{"formula": "Sr₃Ca₂Bi₂O₂", "sg": "P4̄m2", "xc": "DFT-HSE06", "unit cell volume [Å³]": 243.5, "number of formula units Z": 1}
{"formula": "GaAl₅As₅Sb", "sg": "P3m1", "xc": "DFT-r2SCAN", "unit cell volume (Z = 1) [Å³]": 286.7}
{"formula": "Rb₃Ce₃ZrSe₈", "sg": "R3̄m", "xc": "r2SCAN+rVV10", "unit cell volume (hexagonal axes) [Å³]": 1515, "number of atoms in the cell": 45}
{"formula": "CTe₂ (carbon ditelluride)", "sg": "Pbcn", "xc": "MACE-MPA-0+D3(BJ) (machine-learned potential)", "remark": "doubtful: it relaxed to a cell whose proportions differ from the given one's by over 8%", "unit cell volume [Å³]": 396.5, "number of atoms in the cell": 12, "volume per atom [Å³]": 33.04}
{"formula": "moncheite (platinum ditelluride)", "xc": "DFT-r2SCAN", "unit cell volume [Å³]": 78.22, "number of formula units Z": 1, "volume per atom [Å³]": 26.07}
{"formula": "Hf₅C₂N₃", "sg": "R3̄m", "xc": "DFT-PBE", "unit cell volume (hexagonal axes) [Å³]": 362.6, "number of atoms in the cell": 30}
{"formula": "BaPbO₃ (barium metaplumbate)", "sg": "P6₃/mmc", "xc": "DFT-PBEsol", "unit cell volume (Z = 2) [Å³]": 173.9, "volume per atom [Å³]": 17.39}
{"formula": "YPd₅Te", "sg": "P4/mmm", "xc": "DFT (LDA)", "unit cell volume (Z = 1) [Å³]": 121.5}
{"formula": "wurtzite cadmium selenide", "xc": "Stillinger-Weber (force field)", "unit cell volume [Å³]": 110.7, "number of atoms in the cell": 4}
{"formula": "Zr4GeSi3", "sg": "P21/m", "xc": "DFT-r2SCAN", "unit cell volume [Å³]": 287.0, "number of formula units Z": 2}
{"formula": "Ge2SiSb3", "sg": "C2/m", "xc": "r2SCAN+D4", "unit cell volume [Å³]": 683.8, "number of formula units Z": 4}
{"formula": "LiAuO₂", "sg": "Pmna", "xc": "DFT-HSE06", "unit cell volume (Z = 2) [Å³]": 94.88, "volume per atom [Å³]": 11.86}
{"formula": "B₃SbAs₂", "sg": "Imm2", "xc": "PET-OMAD-S (machine-learned potential)", "unit cell volume [Å³]": 179.0, "number of formula units Z": 2, "volume per atom [Å³]": 14.92}
{"formula": "Al₄SbP₃", "sg": "P4̄3m", "xc": "DFT-r2SCAN", "unit cell volume [Å³]": 180.5, "number of atoms in the cell": 8}
{"formula": "Sc₆Ga₂N", "sg": "Fm3̄m", "xc": "DFT-PBEsol", "unit cell volume (Z = 4) [Å³]": 657.2, "volume per atom [Å³]": 18.26}
{"formula": "antifluorite K2PtCl6", "sg": "Fm-3m", "xc": "WC", "unit cell volume (Z = 4) [Å³]": 913.0}